Q: What does DFT-r2SCAN give for Hf<sub>3</sub>NiRh<sub>2</sub>Al<sub>3</sub> (space group P-62m, no. 189)?
A: The average imaginary part of the interband relative permittivity (800–2500 nm) is 27.

Task: estimate the r2SCAN+rVV10 result for La<sub>2</sub>RhSe (space group R-3m, no. 166).
Answer: average imaginary part of the interband relative permittivity (800–2500 nm) 7.2